Computed values

TeY2Zn (Cmcm, no. 63) was studied in r2SCAN+rVV10, where its formation energy relative to the convex hull equals 22 meV/atom, its atomisation energy per atom equals 4.20 eV/atom, its N(EF) equals 0.63 per eV per atom, its Sommerfeld parameter γ from the bare DOS at EF equals 6.00 mJ/(mol K²), its density equals 5.86 g cm⁻³ and its ΔEf with SOC equals -0.974 eV/atom.
AuGaPdZn (F-43m, no. 216) was studied in DFT-r2SCAN, where its formation energy relative to the convex hull equals 87 meV/atom, its atomisation energy per atom equals 3.32 eV/atom, its N(EF) equals 0.28 per eV per atom, its Sommerfeld parameter γ from the bare DOS at EF equals 2.68 mJ/(mol K²), its density equals 12.09 g cm⁻³ and its ΔEf with SOC equals -0.363 eV/atom.
EuHgPt4 (F-43m, no. 216) was studied in DFT-r2SCAN, where its formation energy relative to the convex hull equals 0.0 meV/atom, its atomisation energy per atom equals 4.92 eV/atom, its N(EF) equals 0.87 per eV per atom, its Sommerfeld parameter γ from the bare DOS at EF equals 12.36 mJ/(mol K²), its density equals 16.92 g cm⁻³ and its ΔEf with SOC equals -0.672 eV/atom.
NbPd6Ti (P4/mmm, no. 123) was studied in DFT-r2SCAN, where its formation energy relative to the convex hull equals 73 meV/atom, its atomisation energy per atom equals 4.94 eV/atom, its N(EF) equals 0.79 per eV per atom, its Sommerfeld parameter γ from the bare DOS at EF equals 14.88 mJ/(mol K²) and its density equals 10.72 g cm⁻³.